HSE predicts that C16H28N2NiO10S4 (#2) has a calculated minimum direct band gap of 2.38 eV and a calculated band gap in the presence of spin-orbit coupling of 2.29 eV.

optB86b-vdW predicts that VMoO5 (vanadyl molybdate) (#85) has a calculated minimum direct band gap of 0.57 eV. Measurements on VMoO5 (P4/n) find an optical gap of 0.9 eV (direct allowed extrapolation, lower of two edges, photoacoustic spectroscopy).

HSE gives Ce2NBr3 (I41/a) a calculated minimum direct band gap of 3.81 eV.

HSE predicts that SrCdOS (P63mc) has a calculated minimum direct band gap of 3.00 eV and a calculated band gap in the presence of spin-orbit coupling of 2.98 eV.

r2SCAN+rVV10 gives orthorhombic silicon diselenide a calculated minimum direct band gap of 2.22 eV.

GW (G0W0 from r2SCAN) gives La2Pd2O5 (#84) a calculated minimum direct band gap of 2.77 eV, a Z factor at the valence band edge of 0.73, a quasiparticle weight at the conduction band minimum of 0.74, a calculated band gap in the presence of spin-orbit coupling of 2.62 eV and a calculated lowest direct bandgap including spin-orbit interaction of 2.72 eV.

HSE predicts that Bi2OF4 (#15) has a calculated minimum direct band gap of 5.81 eV, a calculated band gap in the presence of spin-orbit coupling of 4.96 eV and a calculated lowest direct bandgap including spin-orbit interaction of 5.01 eV.

HSE predicts that cadmium metagermanate ilmenite (#148) has a calculated minimum direct band gap of 3.49 eV and a calculated band gap in the presence of spin-orbit coupling of 3.33 eV.

HSE gives Gd2O2Te (gadolinium oxytelluride) (#139) a calculated minimum direct band gap of 2.33 eV and a calculated band gap in the presence of spin-orbit coupling of 1.96 eV.

r²SCAN gives Hf2TiPd4Sb4 (#121) a calculated minimum direct band gap of 0.86 eV and a calculated band gap in the presence of spin-orbit coupling of 0.71 eV.

r²SCAN predicts that Rb2LiAg3F12 (#148) has a calculated minimum direct band gap of 2.08 eV.

HSE predicts that K3PmDy2Se6 (#12) (remark: 4f levels left out) has a calculated minimum direct band gap of 3.18 eV.

HSE gives Cs3BiSe3 (#198) a calculated minimum direct band gap of 2.84 eV, a calculated band gap in the presence of spin-orbit coupling of 2.54 eV and a calculated lowest direct bandgap including spin-orbit interaction of 2.54 eV.

HSE predicts that PdSO4 (C2/c) has a calculated minimum direct band gap of 3.15 eV.

HSE predicts that trigonal lithium potassium sulfate has a calculated minimum direct band gap of 7.27 eV and a calculated band gap in the presence of spin-orbit coupling of 7.26 eV.

r2SCAN+rVV10 gives PtSe2F (#2) a calculated minimum direct band gap of 0.78 eV and a calculated band gap in the presence of spin-orbit coupling of 0.28 eV.

HSE gives CsVMoF6 (#74) a calculated minimum direct band gap of 2.33 eV.

HSE predicts that RuI3 (R-3) has a calculated minimum direct band gap of 0.98 eV.

HSE gives Ba2Pt3O8 (#166) a calculated minimum direct band gap of 2.11 eV, a calculated band gap in the presence of spin-orbit coupling of 2.07 eV and a calculated lowest direct bandgap including spin-orbit interaction of 2.21 eV.

HSE gives CsClO4 (I41/amd) a calculated minimum direct band gap of 7.70 eV.

r²SCAN gives PbMg(TeO3)2 (P212121) a calculated minimum direct band gap of 3.47 eV.

HSE gives Sm(CO3)(OH) (#19) (remark: 4f levels left out) a calculated minimum direct band gap of 7.37 eV and a calculated band gap in the presence of spin-orbit coupling of 7.33 eV.

r2SCAN+rVV10 predicts that K3PmCl6 (#14) (remark: 4f levels left out) has a calculated minimum direct band gap of 5.79 eV.

HSE predicts that NaSc2PaS6 (#146) has a calculated minimum direct band gap of 3.03 eV, a calculated band gap in the presence of spin-orbit coupling of 2.90 eV and a calculated lowest direct bandgap including spin-orbit interaction of 2.94 eV.